Tl2Cu(SeO4)2·6H2O Tutton's salt (100) surface, terminated by 2 O, with Tl beneath, from the bulk band edges / HSE / CBM depth below vacuum: 3.28 eV
Ba2BiSbO6 (C2/m), (31-1) surface, ending in O over O and O, from the bulk band edges / r²SCAN / CBM depth below vacuum: 2.86 eV
In3GaSb4 (I-42m), (101) surface, ending in In over Sb, from the bulk band edges / HSE / CBM depth below vacuum: 4.38 eV
vacancy-ordered double perovskite Rb2PdCl6 (Fm-3m), (331) surface, ending in 2 Cl over RbCl, from the bulk band edges / r²SCAN+rVV10 / CBM depth below vacuum: 6.10 eV
NiPSe3 (R-3), sheet, 2 layers / r²SCAN+D3(BJ) (remark: not the ground state) / CBM depth below vacuum: 4.75 eV
AlInCu2S4 (102) surface (I-4), S-terminated, with Cu2InAlS3 beneath, from the bulk band edges / r²SCAN / CBM depth below vacuum: 4.29 eV
CrB2F8 (10-1) surface (C2/c), F-terminated, with F and B beneath, from the bulk band edges / HSE / CBM depth below vacuum: 3.84 eV
Cs3ClBr2 (P-3m1), (10-10) surface, 17.4 Å film / GGA-PBEsol (remark: doubtful: two programs disagree under PBEsol) / CBM depth below vacuum: 0.99 eV